Simulation summary

crystal & symmetry & case & method & result \\
\hline
AuPO4 & C2/c & electrons & HSE06+SOC & largest ratio of power factor to scattering time at room temperature 9.0 ×10¹⁰ W/(m K² s); largest ratio of power factor to scattering time at 600 K 16 ×10¹⁰ W/(m K² s); largest ratio of power factor to scattering time at 900 K 18 ×10¹⁰ W/(m K² s) \\
Ti2NbZn3 & P4/mmm & - & HSE06 & density of states N(E) averaged over approximately E_F ± 0.4 eV 0.587 states/eV per atom \\
monoclinic Br & C2/m & pressure: 2 GPa & HSE06+D3(BJ) & computed minimum direct energy gap 1.233 eV \\
tetragonal Zr2GeSiSe2 & P-4m2 & - & r2SCAN & zirconium 4d density of states at the Fermi energy per eV per zirconium atom 0.19; germanium 4s density of states at the Fermi energy per eV per germanium atom 0.008; germanium 4p density of states at the Fermi energy per eV per germanium atom 0.039; silicon 3p density of states at the Fermi energy per eV per silicon atom 0.044; selenium 4p density of states at the Fermi energy per eV per selenium atom 0.033 \\